Calculated properties

Al₂Ga₄AsSb₅ [#156] was studied in r²SCAN0, where its cell volume V (Z = 1) equals 329.9 Å³ and its volume per atom equals 27.49 Å³.

Within rev-vdW-DF2, Mo₃TiS₂Se₄Te₂ [#156] is found to have a unit cell volume of 252.0 Å³ and a number of atoms in the cell of 12.